Task: estimate the r2SCAN result for orthorhombic ZnSiN2 (Pna21).
Answer: volume of the unit cell 164.5 Å³ and number of formula units Z 4